DFT results

Crystal  Space group  Case  Functional  Electronic heat capacity coefficient [mJ/(mol K²)]
HfCoNiIn  F-43m  -  PBEsol+DMFT  16.392
hexagonal Ge1 Mo3  P63/mmc  -  PBEsol+DMFT  5.980
Ti2VSi3  Amm2  at 12 GPa  PBEsol+DMFT  10.734
trigonal Hf1 S6 Ti1 V1  P3m1  in the unit cell of HfTiVSe6  PBEsol+DMFT  53.424